First-principles data

MnPtCu2 (I-4m2, tetragonal) was studied in r²SCAN, where its calculated SOC-corrected band gap equals 0.00 eV.
Within r2SCAN+U, the random-alloy phase of (FexIn1−x)2O3 (x = 0.75) (R-3c, rhombohedral) is found to have a ΔE_mix of 33.8 meV/atom, a regular solution parameter Ω of 0.450 eV per shared site, a ρ_calc of 5.82 g/cm^3 and a deviation from Vegard's law, (V − V_Vegard)/V_Vegard of 0.4 %.
Within r2SCAN+U, CoSn(PO4)2 (P21/m, monoclinic) is found to have an average atomic basin volume of cobalt from Bader analysis of 9.8 Å^3, an average atomic basin volume of tin from Bader analysis of 10.1 Å^3, an average atomic basin volume of phosphorus from Bader analysis of 2.8 Å^3 and an average atomic basin volume of oxygen from Bader analysis of 14.7 Å^3.
Within HSE06, YNiAs (P-6m2, hexagonal) is found to have a calculated Eg of 0.00 eV.
Within PBEsol, AgF2H (R-3m, rhombohedral) is found to have a lattice constant a of 3.692 angstrom, a lattice parameter c of 14.04 angstrom, a ρ_calc of 4.412 g/cm^3, a mean NN distance of 1.470 angstrom, a shortest bond length from Ag to its first coordination sphere of 2.444 angstrom and a largest Ag–ligand distance in the first coordination shell of 2.444 angstrom.
Sc2CuZn (Fm-3m) was studied in r²SCAN, where its R(450 nm) equals 41 %, its R(550 nm) equals 39 %, its R(633 nm) equals 43 % and its R(650 nm) equals 43 %.
CaRhAl11 (C2/m, monoclinic) was studied in r²SCAN, where its electric field gradient (EFG) Vzz at calcium nuclei equals -0.58 ×10²¹ V/m², its ηQ(Ca) equals 0.09, its magnitude of the Ca quadrupole coupling constant equals 0.574 MHz and its maximum calcium nuclear quadrupole resonance (NQR) frequency equals 0.123 MHz.
Ru5Au (P4/mmm, tetragonal) (keeping the Pt5Au lattice) was studied in PBEsol, where its compression modulus equals 161 GPa.
Within r²SCAN, SrRhZnSi2 (I-4m2, tetragonal) is found to have a shortest Rh–Si distance of 2.47 angstrom, a shortest Zn–Si distance of 2.47 angstrom and a shortest Sr–Si distance of 3.22 angstrom.
Ni2MnSb (Pm-3m) (-3.6% biaxial strain in the (001) plane) was studied in PBEsol, where its density of states within about 0.4 eV of the Fermi energy equals 0.612 states/eV per atom, its near-EF spin polarization equals -4.72 %, its largest single-site spin moment (m_max) equals 3.496 μ_B, its ΔE vs. the undeformed cell equals 12.69 meV/atom and its mean in-plane stress σ∥ (positive = tensile) equals -4.069 GPa.
LaRu2Ga2C (P4/mmm, tetragonal) was studied in HSE06 (remark: without LO-TO splitting), where its highest Γ-point phonon frequency equals 457 cm-1.
Ta2W2Re (I4mm, tetragonal) was studied in PET-OMAD-S (machine-learned potential), where its compression modulus equals 257 GPa.
Within HSE06, F-43m GaAs(111)B deposited on F-43m CdS(111)A, coincidence cell 3 (remark: not checked against measurements) is found to have a hole barrier from GaAs into CdS of 1.72 eV and an electron barrier from CdS into GaAs of 0.95 eV.
CB electrons in MgTiNi2Sb2 (I-42d, tetragonal) was studied in HSE06 with spin–orbit coupling, where its Seebeck coefficient at 900 K and a carrier concentration of 1e+18 cm⁻³ equals 29 μV/K, its Seebeck coefficient at 900 K and a carrier concentration of 1e+19 cm⁻³ equals -234 μV/K, its Seebeck coefficient at 900 K and a carrier concentration of 1e+20 cm⁻³ equals -326 μV/K and its Seebeck coefficient at 900 K and a carrier concentration of 1e+21 cm⁻³ equals -154 μV/K.
The (001) surface of SrMo2O7 (P21/c, monoclinic) was studied in r²SCAN, where its surface energy σ equals 0.20 J m⁻².
Within LDA, the (010) surface of K2AgVS4 (Fddd) (16.1 Å film) is found to have a calculated lowest direct bandgap of 0.830 eV.
Within r²SCAN, UCu2Ge2 (I4/mmm, tetragonal) is found to have a ρ_calc of 9.91 g/cm^3.
Ga5N4Sb (Imm2, orthorhombic) (keeping the Ga5N4As lattice) was studied in PET-MAD-S 1.6 (machine-learned potential), where its lowest optical-branch frequency at the BZ center (negative for an imaginary mode) equals 77.34 cm-1.
Within AMSET without the carriers' screening of phonons (r2SCAN's bands fitted to HSE06's, with spin-orbit coupling), Cs4ZnP2 (R-3m, rhombohedral) is found to have a POP share of the total hole scattering rate at 600 K (pure crystal) of 97 %, a p-type power factor anisotropy at 600 K (AMSET, best-axis peak over worst-axis value at the same doping) of 1.4, an AMSET best-axis power factor S²σ at optimal hole doping at 600 K of 1.8 μW/(cm K²), an AMSET electrical conductivity at 600 K for a hole concentration of 10¹⁹ cm⁻³ of 1 S/cm and a hole mobility at p = 10¹⁹ cm⁻³ and 600 K (AMSET) of 1 cm²/Vs.
Within r²SCAN, TiIn (Pnma, orthorhombic) is found to have a N_3d(EF) of Ti in states/(eV·Ti atom) of 0.77, a N_5s(EF) of In in states/(eV·In atom) of 0.021 and a N_5p(EF) of In in states/(eV·In atom) of 0.16.
LaAuGa2 (Cmcm) was studied in r²SCAN, where its formation energy per atom equals -0.79 eV atom⁻¹.
Cr2F5 (C2/c, monoclinic) was studied in r2SCAN+U, where its energy gain of noncollinear order over the lowest collinear state equals 0.4 meV per magnetic atom, its frozen-geometry noncollinear (NCL) energy gain equals 0.0 meV per magnetic atom, its energy gain of noncoplanar order over the lowest coplanar or collinear state equals 0.0 meV per magnetic atom, its E(trial's own order) − E(lowest order found, collinear or not) equals 0.4 meV per magnetic atom, its angle between the nearest non-collinear spins equals 20 deg and its net magnetisation per magnetic atom with non-collinear spins allowed equals 0.00 μ_B.
The (10-11) surface of Co2Cu2Al (R-3m, rhombohedral) (4.4 Å thick film) was studied in r²SCAN (remark: doubtful), where its WF equals 4.24 eV.
NaAlCr2O8 (C2/m, monoclinic) was studied in r²SCAN, where its electron band mass equals 3.20 m₀.
Within r²SCAN, RbReO4 (I41/a, tetragonal) is found to have a calculated Eg of 4.73 eV.
Within r²SCAN, BaAgCd2 (Cmcm, orthorhombic) is found to have a wavelength at the reflectance minimum of 560 nm and a R at the reflectance dip of 55 %.
Within r²SCAN, LaNi5P2 (Immm) is found to have a volume-normalized absorption cross section of a small nanosphere in water (400–700 nm) of 19 μm²/μm³ and a volume-normalized absorption cross section of a small nanosphere in water (700–1350 nm) of 6.3 μm²/μm³.
A Si-on-Nb substitution in amorphous Nb2O5 (average over sites) was studied in HSE06 (remark: this method failed its lab check; a learned potential made the glass; the carrier often lies away from the defect), where its double acceptor level (2-/-) above Ev equals 4.00 eV, its double acceptor level (2-/-) below Ec equals 0.32 eV, its triple acceptor level (3-/2-) above Ev equals 4.11 eV, its triple acceptor level (3-/2-) below Ec equals 0.20 eV, its transition level (3-/-) above Ev equals 4.05 eV and its transition level (3-/-) below Ec equals 0.26 eV.
Within r²SCAN, Si_Ga at the Pt(001)/GaAs(001) interface (0.78 x 10^14 cm^-2) (remark: an idealized interface; this method failed its lab check on Si and Ge) is found to have a ΔSBH for electrons (doped − undoped) of -0.03 eV.
Within r2SCAN with HSE06 band edges, a Sr antisite on the In site in brownmillerite Sr2In2O5 (Ima2, orthorhombic) (site 4b, x/a = 0.25, y/b = 0.56, z/c = 0.03) (remark: further charges may be stable) is found to have a ZPL (e⁻ capture at q = 0) of 1.66 eV, a reorganisation energy λ for electron capture by a centre of charge 0 of 1.24 eV, a ⟨ħω⟩ (e⁻ capture, initial q = 0) of 46 meV, a HR factor S, lower limit (e⁻ capture, charge state 0) of 26.8 and a classical electron capture barrier for charge state 0 of 0.04 eV.
Within r2SCAN+rVV10, Cs3TbTm2Se6 (C2/m, monoclinic) (remark: 4f levels left out) is found to have an energy above the convex hull of 2 meV/atom and a ρ_calc of 6.05 g/cm^3.
Within r2SCAN+rVV10, CuZrSbO5 (P1, triclinic) is found to have an average volume per atom of 12.2 Å^3/atom.